Ca3Ir2Ge4 in C2/m, monoclinic; DFT-r2SCAN; mean Bader basin volume V_Bader of Ca 13.8 Å3; mean Bader basin volume V_Bader of Ir 25.3 Å3; mean Bader basin volume V_Bader of Ge 23.5 Å3
YIn2GaS6 in C2/c, monoclinic; r2SCAN+rVV10; mean Bader basin volume V_Bader of Y 15.1 Å3; mean Bader basin volume V_Bader of In 17.3 Å3; mean Bader basin volume V_Bader of Ga 13.0 Å3; mean Bader basin volume V_Bader of S 30.2 Å3
CuAgIn in Ima2, orthorhombic; DFT-r2SCAN; mean Bader basin volume V_Bader of Cu 13.7 Å3; mean Bader basin volume V_Bader of Ag 18.8 Å3; mean Bader basin volume V_Bader of In 19.1 Å3
olivine-type CaYGaO4 in Pnma, orthorhombic; DFT-r2SCAN; mean Bader basin volume V_Bader of Ca 11.7 Å3; mean Bader basin volume V_Bader of Y 13.0 Å3; mean Bader basin volume V_Bader of Ga 9.2 Å3; mean Bader basin volume V_Bader of O 16.1 Å3
Y2RuPtAl4 in Amm2, orthorhombic; DFT-r2SCAN; mean Bader basin volume V_Bader of Y 15.9 Å3; mean Bader basin volume V_Bader of Ru 34.5 Å3; mean Bader basin volume V_Bader of Pt 35.5 Å3; mean Bader basin volume V_Bader of Al 12.7 Å3
AuV2Te6 in C2/m, monoclinic; r2SCAN+rVV10; mean Bader basin volume V_Bader of Au 24.7 Å3; mean Bader basin volume V_Bader of V 11.7 Å3; mean Bader basin volume V_Bader of Te 31.7 Å3
YCuZnAl in F-43m; DFT-r2SCAN; mean Bader basin volume V_Bader of Y 14.7 Å3; mean Bader basin volume V_Bader of Cu 19.0 Å3; mean Bader basin volume V_Bader of Zn 19.4 Å3; mean Bader basin volume V_Bader of Al 15.7 Å3
Tl2Rh2SnS6 in P-31m, trigonal; DFT-r2SCAN; mean Bader basin volume V_Bader of Tl 30.9 Å3; mean Bader basin volume V_Bader of Rh 14.0 Å3; mean Bader basin volume V_Bader of Sn 15.1 Å3; mean Bader basin volume V_Bader of S 24.2 Å3
SmOI in P4/nmm, tetragonal; r2SCAN+rVV10; mean Bader basin volume V_Bader of Sm 16.8 Å3; mean Bader basin volume V_Bader of O 12.8 Å3; mean Bader basin volume V_Bader of I 44.2 Å3
SrLaNi8B2 in P6/mmm, hexagonal; DFT-r2SCAN; mean Bader basin volume V_Bader of Sr 14.7 Å3; mean Bader basin volume V_Bader of La 20.0 Å3; mean Bader basin volume V_Bader of Ni 12.8 Å3; mean Bader basin volume V_Bader of B 8.0 Å3
TiRuO4 in Cmmm; DFT-r2SCAN; mean Bader basin volume V_Bader of Ti 7.0 Å3; mean Bader basin volume V_Bader of Ru 10.5 Å3; mean Bader basin volume V_Bader of O 11.4 Å3
chalcopyrite Ga0.5Al0.5N; DFT-r2SCAN; mean Bader basin volume V_Bader of Ga 9.2 Å3; mean Bader basin volume V_Bader of Al 3.8 Å3; mean Bader basin volume V_Bader of N 15.3 Å3